Simulation summary

With r²SCAN+rVV10, we obtain for CsLa2CuSe4 (space group Cmcm) a modulus of rigidity of 23 GPa and an elastic modulus (E) of 59 GPa. With DFT (r2SCAN), we obtain for Pt5InBi (space group P4/mmm) a modulus of rigidity of 47 GPa and an elastic modulus (E) of 128 GPa. Calculations on Y$_{3}$Ag$_{3}$TiS$_{8}$ (space group R$\bar{3}$m) with DFT (r2SCAN) yield a modulus of rigidity of 14.9 GPa, an elastic modulus (E) of 41.5 GPa, a Poisson's ratio of 0.39, a D$_{calc}$ of 4.47 g cm⁻³, a bulk modulus −V(∂P/∂V) of 60.6 GPa and a universal anisotropy index A^U of 10. Calculations on Mn$_{6}$FeCo$_{5}$ (space group Immm) with DFT (r2SCAN) yield a modulus of rigidity of 105 GPa, an elastic modulus (E) of 261 GPa, a Poisson's ratio of 0.25, a D$_{calc}$ of 7.94 g cm⁻³, a bulk modulus −V(∂P/∂V) of 171 GPa and a universal anisotropy index A^U of 0.33. Calculations on DyPtF$_{7}$ (space group P2$_{1}$/c) with DFT (r2SCAN) yield a modulus of rigidity of 34.1 GPa, an elastic modulus (E) of 85.7 GPa, a Poisson's ratio of 0.26, a D$_{calc}$ of 6.51 g cm⁻³, a bulk modulus −V(∂P/∂V) of 56.6 GPa and a universal anisotropy index A^U of 2.4. With r²SCAN+rVV10, we obtain for PbSbF$_{7}$ (space group P$\bar{1}$) a modulus of rigidity of 20.0 GPa, an elastic modulus (E) of 51.5 GPa, a Poisson's ratio of 0.28, a D$_{calc}$ of 6.31 g cm⁻³, a bulk modulus −V(∂P/∂V) of 38.7 GPa and a universal anisotropy index A^U of 0.70. With r²SCAN+rVV10, we obtain for CsLa$_{2}$AgS$_{4}$ (space group Cmcm) a modulus of rigidity of 24.3 GPa, an elastic modulus (E) of 62.5 GPa, a Poisson's ratio of 0.29, a D$_{calc}$ of 4.78 g cm⁻³, a bulk modulus −V(∂P/∂V) of 49.1 GPa and a universal anisotropy index A^U of 0.36. Calculations on SrLaY2Se4 (space group P2/m) with r²SCAN+rVV10 yield a modulus of rigidity of 41.1 GPa, an elastic modulus (E) of 104 GPa, a Poisson's ratio of 0.26, a D$_{calc}$ of 5.74 g cm⁻³, a bulk modulus −V(∂P/∂V) of 73.0 GPa and a universal anisotropy index A^U of 1.9.